Zr₄Te₃SeH₄I₄ (R3m) was studied in SCAN+rVV10, where its harmonic mean of the directional hole effective masses equals 0.664 mₑ.